Calculated properties

hexagonal ScCo6Si4 in P-6m2
functional: DFT-r2SCAN
states at the Fermi level: 0.45 per eV per atom

InW3O9 in P6mm
functional: r2SCAN+U
wavelength (dip in reflectance): 690 nm
reflectance (dip in reflectance): 8 %